Calculated properties

Within r²SCAN+rVV10, a TiN(100)/Hf(0001) junction, fit 4 is found to have a separation work of 3.18 J m⁻², a closest atomic contact across the interface of 2.14 angstrom and a Φ(TiN) − Φ(Hf) of -1.78 eV. orthorhombic Ca2Pd6BAs in Pmmn, no. 59 was studied in DFT-r2SCAN, where its interband imaginary permittivity ε″ at 3 eV equals 8.8 and its interband imaginary permittivity ε″ at 5 eV equals 5.1. monoclinic Na3LiU2S6 in C2/m, no. 12 was studied in DFT-HSE06, where its calculated smallest direct band-gap energy Eg,dir equals 2.35 eV. Within HLE17, orthorhombic BNH5Br in Cmc21, no. 36 (at the lattice parameters of BNH5Cl) is found to have a threshold energy for strong absorption (10 per micrometer) of 7.171 eV, an optical reflectivity at a wavelength of 589 nm of 5.921 %, a 589 nm refractive index of 1.643, a 589 nm extinction coefficient of 0.000, a 193 nm refractive index of 1.933 and a 193 nm extinction coefficient of 0.000.